## monoclinic Cu2CdSnSe3S (Cm, no. 8), conduction electrons
HSE06 + spin-orbit coupling results
highest power factor over relaxation time (with a coefficient of at least 100 microvolt per K, 900 K): 6.4 ×10¹⁰ W/(m K² s)